Q: What does r2SCAN give for WLaBaLiO6 (#82)?
A: The unit-cell volume (Z = 2) is 258.8 Å³.

Task: estimate the HSE06 result for VAu5 (P4/mmm) (remark: not the ground state; doubtful).
Answer: unit-cell volume (6 atoms) 100.7 Å³ and volume per atom 16.78 Å³

Task: estimate the r2SCAN result for In2Ca2O5 (#62).
Answer: unit-cell volume (Z = 4) 510.8 Å³

Q: What does PBE give for Sn4Fe2LaSm (#63)?
A: The unit-cell volume (32 atoms) is 761.0 Å³.

Q: What does r2SCAN+SOC give for Ba4Ga (I4/m)?
A: The unit-cell volume is 511.9 Å³ and the number of atoms in the cell is 10.

Task: estimate the MACE-MPA-0 (machine-learned potential) result for SnAgAu2 (#38).
Answer: unit-cell volume (16 atoms) 314.2 Å³

Task: estimate the rev-vdW-DF2 result for IrPSe (#198).
Answer: unit-cell volume (12 atoms) 199.7 Å³

Q: What does PBE give for YZr3B8 (P6/mmm)?
A: The unit-cell volume (Z = 1) is 128.1 Å³.

Q: What does r2SCAN give for MgTi2CN2 (P-3m1)?
A: The unit-cell volume is 59.52 Å³, the number of formula units Z is 1 and the volume per atom is 9.920 Å³.

Q: What does PBEsol give for Cs4KCuO2Te (P4/mmm)?
A: The unit-cell volume is 312.0 Å³, the number of atoms in the cell is 9 and the volume per atom is 34.66 Å³.

Q: What does r2SCAN+U give for LaMn2AuTe2O12 (C2/c)?
A: The unit-cell volume (72 atoms) is 929.5 Å³.

Task: estimate the SevenNet-l3i5 (machine-learned potential) result for Ni5Pt2 (#12).
Answer: unit-cell volume (Z = 2) 172.8 Å³

Q: What does PBE give for Pt3RhAl4 (R3)?
A: The unit-cell volume (hexagonal axes, 24 atoms) is 353.6 Å³.

Task: estimate the rVV10 result for CdGeSe2 (#187).
Answer: unit-cell volume 252.3 Å³, number of atoms in the cell 8 and volume per atom 31.53 Å³

Task: estimate the r2SCAN result for Th4CS3 (#65).
Answer: unit-cell volume (16 atoms) 361.0 Å³

Task: estimate the MS-PBEl result for YO2 (#141).
Answer: unit-cell volume (Z = 4) 215.8 Å³

Task: estimate the r2SCAN+rVV10 result for Fe3Ti2Sb2 (#160).
Answer: unit-cell volume (hexagonal axes) 307.4 Å³, number of formula units Z 3 and volume per atom 14.64 Å³

Q: What does r2SCAN give for Al2Pt3Ca (#191)?
A: The unit-cell volume (6 atoms) is 105.7 Å³.

Q: What does PET-OMat-S (machine-learned potential) give for Zn2HgMg2Te5 (#160)?
A: The unit-cell volume (hexagonal axes) is 989.8 Å³ and the number of formula units Z is 3.

Q: What does r2SCAN+U give for TaCu2SmSr2O8 (#123)?
A: The unit-cell volume is 177.8 Å³, the number of formula units Z is 1 and the volume per atom is 12.70 Å³.

Task: estimate the GFN1-xTB (tight binding) result for Zr3PtS6Se2 (#166).
Answer: unit-cell volume (hexagonal axes, 36 atoms) 815.0 Å³

Task: estimate the r2SCAN-L result for MoMnP2 (#194) (remark: doubtful).
Answer: unit-cell volume 110.5 Å³ and number of atoms in the cell 8

Task: estimate the MACE-MPA-0 (machine-learned potential) result for GaIn2PAs2 (#8).
Answer: unit-cell volume 639.2 Å³ and number of atoms in the cell 24

Q: What does PBEsol give for LiCsSe2 (#194)?
A: The unit-cell volume (8 atoms) is 245.0 Å³.